Boltzmann equation in the hybrid HSE06+D3 gives GeS2 [P42/nmc] (temperature: 300) an average lattice thermal conductivity at room temperature from the Boltzmann transport equation (HSE06) of 27.09 W/(m K), a lattice contribution to the thermal conductivity at room temperature, minimized over direction (Boltzmann equation, HSE06 hybrid functional) of 1.58 W/(m K), a ratio of largest to smallest principal lattice thermal conductivity at room temperature from the phonon Boltzmann equation at the HSE06 level of 25.23, a mean frequency-normalised phonon linewidth at room temperature from HSE06 Boltzmann transport of 0.70 % and an off-diagonal share of the lattice thermal conductivity at room temperature in an HSE06 BTE calculation of 0.00 %.

Boltzmann equation in the hybrid HSE06 gives tetragonal strontium molybdate (temperature: 300) an average lattice thermal conductivity at room temperature from the Boltzmann transport equation (HSE06) of 3.04 W/(m K), a lattice contribution to the thermal conductivity at room temperature, minimized over direction (Boltzmann equation, HSE06 hybrid functional) of 2.75 W/(m K), a ratio of largest to smallest principal lattice thermal conductivity at room temperature from the phonon Boltzmann equation at the HSE06 level of 1.16, a mean frequency-normalised phonon linewidth at room temperature from HSE06 Boltzmann transport of 2.26 % and an off-diagonal share of the lattice thermal conductivity at room temperature in an HSE06 BTE calculation of 9.43 %. When SrMoO4 (I41/a) is measured, the thermal conductivity is 4.2 W/(m K) (tetragonal, single crystal, along c, 300 K).